{"compound": "tetragonal potassium tetrachloropalladate(111) slab", "space_group": "P4/mmm, no. 123", "system": "top layer Cl, then K2PdCl2", "method": "r2SCAN+rVV10", "calculated surface gap [eV]": 1.64}